- NiFeCrO4 (P4122): HSE06 maximum absolute site-projected moment within Fe spheres 3.81 μB, maximum absolute site-projected moment within Cr spheres 2.40 μB, maximum absolute site-projected moment within Ni spheres 1.67 μB
- Ce$_{2}$WN$_{4}$ (I4/mmm, No. 139): HSE06 maximum absolute site-projected moment within Ce spheres 0.82 μB
- BeVF$_{4}$ (Cmcm, No. 63): HSE06 maximum absolute site-projected moment within V spheres 2.27 μB
- CsMnInBr4 (P21/m): HSE06 maximum absolute site-projected moment within Mn spheres 4.39 μB